Computed values

BeZn3Te4 (space group #121) by r²SCAN and r²SCAN+rVV10 => low-frequency dielectric constant 9.9
indium oxide (space group #12), at the lattice parameters of Sc2O3 by PBEsol => low-frequency dielectric constant 15.5
TiCr3GaSe8 (space group #160) by r²SCAN and PBEsol+U => low-frequency dielectric constant 15.3
ZnCdMgO3 (space group #164), -3% [0001] uniaxial strain, lateral dimensions fixed by r²SCAN+D4 => low-frequency dielectric constant 14.8
brownmillerite-type GaFeCa2O5 by r²SCAN+U and HSE06 => low-frequency dielectric constant 15.7
CuPS3 (space group #136), +3.6% [001] uniaxial strain, lateral dimensions fixed by PBEsol (remark: doubtful) => low-frequency dielectric constant 9.8
Ga2ZnTe2Se2 (space group #5) by r²SCAN and r²SCAN+rVV10 => low-frequency dielectric constant 10.9
CaSnH12P6O12 (space group #148) by r²SCAN and r²SCAN+rVV10 => low-frequency dielectric constant 4.7